{"compound": "Ge2PbS3", "space_group": "Cmc21", "method": "vdW-DF3-opt2", "net magnetic moment [μB per formula unit]": 0.00}
{"compound": "Cl14Mn6Ni", "space_group": "P-3", "method": "r²SCAN+U+rVV10", "net magnetic moment [μB per formula unit]": 28.00}
{"compound": "CeReB4", "space_group": "Pbam", "method": "DFT (r2SCAN)", "net magnetic moment [μB per formula unit]": 0.00}
{"compound": "NaPdZn", "space_group": "P4122", "method": "DFT (r2SCAN)", "net magnetic moment [μB per formula unit]": 0.00}